Computed values

Q: What does r²SCAN+rVV10 give for TiS2 (Pnma)?
A: The cell volume (Z = 4) is 229.7 Å³.

Task: estimate the DFT (LDA) result for alpha-cristobalite SiO2 (P41212).
Answer: unit cell volume 142.9 Å³ and number of atoms in the cell 12

Task: estimate the DFT-PBEsol result for orthorhombic ScGe (scandium monogermanide) (Cmcm).
Answer: unit-cell volume (8 atoms) 148.6 Å³

Task: estimate the DFT (r2SCAN) result for tetragonal La₂NTe (P4/nmm).
Answer: unit-cell volume (8 atoms) 213.5 Å³

Q: What does DFT (LDA) give for Sc2GaC (R3m)?
A: The cell volume V (hexagonal axes, Z = 3) is 194.0 Å³ and the volume per atom is 16.17 Å³.

Task: estimate the DFT (r2SCAN) result for LaPtGa2 (Cmmm).
Answer: unit cell volume 340.7 Å³ and number of formula units Z 4

Task: estimate the hybrid DFT (HSE06) result for orthorhombic MgTiPd₂ (Immm).
Answer: unit-cell volume (8 atoms) 125.0 Å³ and volume per atom 15.63 Å³

Task: estimate the r²SCAN+rVV10 result for cubic Rb₈PdI₆ (Pm3̄m).
Answer: conventional cell volume (15 atoms) 660.3 Å³

Q: What does DFT (r2SCAN) give for Y2In2GaN5 (R-3m)?
A: The unit cell volume (hexagonal axes, Z = 3) is 382.5 Å³.

Task: estimate the DFT-PBEsol result for orthorhombic FePt₂Co (Pmmm).
Answer: cell volume V (4 atoms) 52.75 Å³

Task: estimate the DFT (r2SCAN) result for CaAsP (Pm).
Answer: unit-cell volume 130.6 Å³ and number of formula units Z 2

Q: What does DFT (r2SCAN) give for monoclinic Ca₄SnGeS₆ (C2/m)?
A: The unit cell volume is 552.3 Å³ and the number of formula units Z is 2.